DFT results

Task: estimate the r²SCAN result for Ag6SO6 (R-3).
Answer: unit cell volume (hexagonal axes, 39 atoms) 514.2 Å³

Q: What does GGA-PBEsol give for Sc7Co2Se2 (Imm2)?
A: The unit cell volume is 412.8 Å³ and the number of atoms in the cell is 22.

Task: estimate the PET-MAD-S 1.6 (machine-learned potential) result for Be2Ge2P3Bi (C2).
Answer: unit cell volume (16 atoms) 315.9 Å³

Q: What does GGA-PBEsol give for Zn3Hg2Te5 (R3m)?
A: The unit cell volume (hexagonal axes) is 913.5 Å³ and the number of formula units Z is 3.